{"formula": "ZnSb2O4", "sg": "P42/mbc", "xc": "r²SCAN", "hole self-trapping energy [eV]": 0.32}
{"formula": "SbS2", "sg": "C2/m", "xc": "r2SCAN+rVV10", "remark": "no self-trapped carrier was found", "hole self-trapping energy [eV]": 0.00}
{"formula": "carbon dioxide", "sg": "P42/mnm", "xc": "r2SCAN+rVV10", "hole self-trapping energy [eV]": 0.04, "depth of the self-trapped hole's level [eV]": 0.57}